Simulation summary

## LaYIrGa in Amm2
PET-OMat-S (machine-learned potential) results
cell volume: 194.9 Å³
number of atoms in the cell: 8
volume per atom: 24.36 Å³

## AgRa₂ReS₅O in I4mm
PET-MAD-S 1.6 (machine-learned potential) results
cell volume (Z = 2): 472.9 Å³

## CaAuZn₂Sn in I4mm
SevenNet-l3i5 (machine-learned potential) results
cell volume: 220.6 Å³
number of formula units Z: 2

## TiSiC₂ in P4̄m2
PET-OMAD-S (machine-learned potential) results
cell volume (4 atoms): 46.60 Å³

## α-Ti in P6₃/mmc
SCAN results
cell volume (2 atoms): 34.49 Å³

## In2GaAs3 in Imm2
PBEsol results
cell volume: 314.8 Å³
number of formula units Z: 2

## NbVN₂ in P6̄m2
PBEsol results
cell volume (Z = 1): 37.71 Å³

## CaAu₂O₄ in I4₁/a
r2SCAN+U results
cell volume: 364.0 Å³
number of atoms in the cell: 28
volume per atom: 13.00 Å³

## NiSi in C2/m
r2SCAN results
cell volume (Z = 4): 99.02 Å³

## antifluorite K₂S
r2SCAN results
cell volume (Z = 4): 406.8 Å³

## CsCl-type FeCo
PBE results
cell volume: 22.94 Å³
number of formula units Z: 1

## Mg₂SeS in Cm
PET-MAD-S 1.6 (machine-learned potential) results
cell volume: 587.4 Å³
number of atoms in the cell: 24